Calculated properties

derived from r²SCAN and from AFQMC on cohesion (with the RPA's size correction) predicts that BeScON (Pca2$_1$) has an AFQMC cohesive energy per unit volume of 0.659 eV/Å³.